Computed values

According to DFT (r2SCAN), SnPtSe4 (Imma) has a hole eff. mass (directional harmonic avg.) of 0.544 mₑ. According to HSE06 + spin-orbit coupling, holes in BaCdAsF (P4/nmm) has a thermopower S with 1e+18 carriers/cm³ at 900 K of 658 μV K⁻¹, a thermopower S with 1e+19 carriers/cm³ at 900 K of 461 μV K⁻¹, a thermopower S with 1e+20 carriers/cm³ at 900 K of 270 μV K⁻¹ and a thermopower S with 1e+21 carriers/cm³ at 900 K of 106 μV K⁻¹. At the DFT (r2SCAN) level, intermetallic Y$_{2}$Pd$_{3}$AgSn$_{4}$ (P$\bar{4}$m2) shows a real part of the dielectric function at 633 nm of -4.9 and an imaginary relative permittivity (2nk) at 633 nm of 13. At the DFT-LDA level, intermetallic SrZn$_{3}$Al$_{2}$ (Cmmm) shows a B$_{0}$ of 71 GPa. At the DFT (r2SCAN) level, Ca$_{3}$AlP$_{3}$ (calcium aluminum phosphide) (Cmce) shows a B$_{0}$ of 59 GPa. According to DFT (r2SCAN), K$_{2}$Sn(NH$_{2}$)$_{6}$ (R$\bar{3}$) has a high-frequency relative permittivity of 2.60, a vibrational part of the static dielectric constant of 2.28, a real part of the refractive index of 1.61, a linear birefringence of 0.030, a sub-gap reflectivity R of 0.055 and an optical polarizability of 19.1 Å³ per formula unit. At the DFT (PBEsol) level, SrSc$_{2}$HfO$_{6}$ (strontium scandium hafnium oxide) (P$\bar{3}$m1) (remark: doubtful) shows a hole eff. mass (directional harmonic avg.) of 1.879 mₑ. At the SevenNet-l3i5+D3(BJ) (machine-learned potential) level, LaAuO (lanthanum gold oxide) (P4/nmm) shows a ΔH$_{f}$ of -2.2 eV per atom. At the r2SCAN+U+rVV10 shifted to the HSE06 gap level, Sr3Fe2O5Br2 (I4/mmm) shows a n$_{∞}$ of 2.02, a high-frequency relative permittivity of 4.07, an index of refraction at 589 nm of 2.08, an optical birefringence (λ → ∞) of 0.023, an optical anisotropy Δn (589 nm) of 0.033 and an Abbe no. of 21. At the r2SCAN with HSE06 band edges level, the Mo–AlGaSb$_{2}$(110) interface (remark: this method failed a lab check: a barrier's change between two contacts on one III–V crystal; this method failed a lab check: a barrier's change between two nitrides or other such compounds on Si or Ge) shows a Schottky barrier to the conduction band of 0.31 eV and a Schottky barrier to the valence band of 0.54 eV. At the r2SCAN with HSE06 band edges level, Zr on Sm's site in SmOF (R-3m) (in the growth that favours it most) shows a formation energy with the Fermi level at midgap of -0.73 eV. According to DFT (r2SCAN), intermetallic Ta$_{4}$Zn$_{5}$ (I4/mmm) has a V/N of 16 A^3/atom. At the r2SCAN+rVV10 level, Pnma NiGe(101) on P212121 GeF2(100) (remark: this method failed a lab check: work of separation) shows an ideal work of separation of 0.83 J/m2. At the DFT (r2SCAN) level, As replacing Si at the interface between Si(110) and SiO$_{2}$, abrupt interface structure (1.59×10¹⁴/cm²) (remark: a nearly equal site gives another shift; energies inside the oxide are probably several eV too high; an idealized interface; this method failed its lab check) shows an energy with respect to the main interfacial site when replacing Si in the silicon interior of -0.02 eV, an E(Si site, 5th atomic layer of Si) − E(main interface site) of 0.00 eV, a substitutional impurity energy in the third atomic plane of silicon, referenced to the principal interface site of 0.09 eV, an energy at the substitutional site in the second Si atomic layer relative to the main interface site of 0.00 eV, an energy on the substitutional site in the first atomic layer of Si relative to the main interface site of 1.24 eV and a site energy when replacing silicon in the interior of SiO$_{2}$, with the main interface site taken as zero of 6.31 eV. According to DFT (r2SCAN), intermetallic Ce$_{6}$Pd$_{12}$In$_{5}$ (P6$_{3}$/mcm) has a saturation magnetisation μ_0M_s of 0.046 T and a spin polarization P at the Fermi energy of 10 %. At the r2SCAN+rVV10 level, Ir$_{3}$BSb (P1) shows a ΔH$_{f}$ of -0.1 eV per atom.